## Rh2SrSi2 (space group I4/mmm)
r²SCAN results
remark: metallic, and in good metals electrons carry most of the heat
bulk over shear modulus: 1.29
longitudinal sound speed: 5.38 km/s
transverse sound speed: 3.33 km/s
mean sound speed: 3.67 km/s
Debye temperature: 417 K
minimum lattice thermal conductivity: 0.98 W/(m K)

## SrMgNiP2O8 (space group P-1)
r²SCAN+U results
bulk over shear modulus: 1.84
longitudinal sound speed: 6.00 km/s
transverse sound speed: 3.37 km/s
mean sound speed: 3.75 km/s
Debye temperature: 492 K
minimum lattice thermal conductivity: 1.4 W/(m K)

## C5H9NO6S (space group P-1)
r²SCAN+rVV10 results
bulk over shear modulus: 1.61
longitudinal sound speed: 4.27 km/s
transverse sound speed: 2.49 km/s
mean sound speed: 2.76 km/s
Debye temperature: 391 K
minimum lattice thermal conductivity: 1.2 W/(m K)

## Zn5AgRh4 (space group P4/mmm)
r²SCAN results
remark: metallic, and in good metals electrons carry most of the heat
bulk over shear modulus: 2.37
longitudinal sound speed: 5.06 km/s
transverse sound speed: 2.63 km/s
mean sound speed: 2.94 km/s
Debye temperature: 366 K
minimum lattice thermal conductivity: 1.0 W/(m K)